Simulation summary

1. CuMoF6 (P-1): r²SCAN+U elastic stiffness constant C45 -12.7 GPa, elastic stiffness constant C46 -7.0 GPa, elastic stiffness constant C56 18.4 GPa
2. Y2ScSn2 (#127): r²SCAN elastic stiffness constant C11 137 GPa, elastic stiffness constant C12 37.2 GPa, elastic stiffness constant C13 43.7 GPa, elastic stiffness constant C33 118 GPa, elastic stiffness constant C44 59.4 GPa, elastic stiffness constant C66 31.4 GPa